First-principles data

## Na3Co(NO2)6 (R-3)
r²SCAN+U results
splitting of the top two valence bands: 0.00 eV

## Sc2RhZn3 (No. 166)
DFT (r2SCAN) results
shear modulus G: 53.2 GPa
E: 139 GPa
Poisson ratio (ν): 0.30
density: 6.63 g/cc
bulk modulus (K): 116 GPa
AU: 0.43

## Sc2Ir2Ga3 (C2/m)
DFT (r2SCAN) results
mean Bader atomic volume of scandium: 11.0 Å^3
mean Bader atomic volume of iridium: 24.7 Å^3
mean Bader atomic volume of gallium: 15.8 Å^3

## Sr2GeS3 (No. 15)
DFT-PBEsol results
median energy of optical transitions: 4.615 eV

## BiRuTe (No. 14)
rev-vdW-DF2 results
density: 10.23 g/cc
energy above the convex hull of competing phases: 7 meV atom⁻¹

## CaSi(BO3)2 (No. 148)
DFT (r2SCAN) results
distance between the nearest boron and oxygen atoms: 1.37 Å
distance between the nearest silicon and oxygen atoms: 1.79 Å
distance between the nearest calcium and oxygen atoms: 2.38 Å

## Pb3Cd2O8 (No. 186)
DFT (r2SCAN) results
volume per atom: 14.9 Å^3/atom

## ZB indium(III) phosphide, Mg substituting for In adjacent to Mg substituting for In
hybrid DFT (HSE06) results
defect magnetic moment μ in the q = -2 state: 0 μ_B

## Ca6Bi2AsP (No. 14)
r²SCAN+rVV10 results
mean vibrational wavenumber of the Ca sublattice: 156 1/cm
mean vibrational wavenumber of the Bi sublattice: 61 1/cm
mean vibrational wavenumber of the As sublattice: 149 1/cm
mean vibrational wavenumber of the P sublattice: 242 1/cm

## Sr3Pd7Zn2 (R-3m)
DFT (r2SCAN) results
principal EFG component Vzz at the Zn site: -7.35 ×10²¹ V/m²
EFG asymmetry parameter η at the Zn site: 0.00
Zn quadrupolar coupling constant CQ (absolute value): 21.7 MHz
highest nuclear quadrupole resonance frequency of zinc: 6.51 MHz

## SrGaNbO5 (No. 15), negative charge carriers (e⁻)
r²SCAN with spin–orbit coupling results
Seebeck coefficient α for a doping density of 1e+18/cm³ at 600 K: -677 μV/K
Seebeck coefficient α for a doping density of 1e+19/cm³ at 600 K: -480 μV/K
Seebeck coefficient α for a doping density of 1e+20/cm³ at 600 K: -294 μV/K
Seebeck coefficient α for a doping density of 1e+21/cm³ at 600 K: -151 μV/K

## lanthanum scandium oxide (LaScO3) (No. 140)
DFT (r2SCAN) results
optical permittivity ε_opt: 4.78
frequency of the softest optical mode at the Brillouin-zone center: -158 1/cm
highest zone-centre phonon wavenumber with the longitudinal-optical (LO) correction: 745 1/cm

## ScOsGe (No. 189)
DFT (r2SCAN) results
occupation n_4p per Ge atom: 3.1
centre of gravity of the occupied Ge 4p states with respect to the Fermi energy: -3.88 eV

## Y8Ge3AsS4 (No. 166)
DFT (r2SCAN) results
Bader partial charge averaged over Y sites: 1.78 e
Bader partial charge averaged over Ge sites: -2.06 e
Bader partial charge averaged over As sites: -1.89 e
Bader partial charge averaged over S sites: -1.55 e

## LaTe on O-terminated diamond(001)
r²SCAN with HSE06 band edges results
remark: this method failed its lab check
Schottky barrier to the conduction band: 3.06 eV
Schottky barrier to the valence band: 2.24 eV

## (31-2)-oriented Sr3La2N4 surface (No. 12), outermost layer La, subsurface Sr3N4
DFT (r2SCAN) results
surface energy γ: 0.55 J/m2

## NbRuCoAl (No. 47)
BEEF-vdW results
electronic DOS in a window of about ±0.2 eV centered on the Fermi energy: 0.588 states/eV per atom
mean carrier speed at the Fermi energy: 3.283 10⁵ m/s
degree of spin polarisation around EF: 58.46 %
maximum local spin moment: 0.855 μ_B
magnetocrystalline anisotropy energy (positive for an easy axis): 0.029 meV atom⁻¹
magnetocrystalline anisotropy constant K (K > 0 for an easy axis): 0.342 MJ/m³

## MnVO4 (No. 63), double counting: following, bands: r2scan, kelvin: 600
r²SCAN+DMFT at 600 K results
proportion of states on the magnetic ions at the poorer edge of the DMFT band gap, defined as 0 if the gap is absent or set by a broad band: 32 %

## CaYAgS3 (No. 12)
hybrid DFT (HSE06) results
optical permittivity ε_opt: 5.87
refractive index: 2.42
double refraction: 0.017
electronic zero-frequency reflectivity R(0): 0.173
high-frequency polarizability α∞: 19.6 Å³ per formula unit

## Ta8Ni (No. 139)
DFT-PBEsol results
electronic DOS in a window of about ±0.2 eV centered on the Fermi energy: 0.868 states/eV per atom

## BeSnP2 (I-42d)
r²SCAN+rVV10 results
heat of formation: -0.30 eV/atom

## NbW2Mo5 (No. 139)
HISS results
computed band gap: 0.00 eV

## (0001)-oriented RhPt2Al4 surface (No. 166), 13.7 Å slab
hybrid DFT (HSE06) results
computed band gap: 0.00 eV

## NiPd2Sb4 (No. 12)
DFT (r2SCAN) results
distance between the nearest nickel and antimony atoms: 2.60 Å
distance between the nearest palladium and antimony atoms: 2.66 Å